DFT results

At the DFT-r2SCAN level, tetragonal Mg3Pt2Au (P4/mmm) shows a ρ (I ∥ a) at 300 K of 5.7 uOhm cm and a c-axis resistivity at 300 K of 4.3 uOhm cm.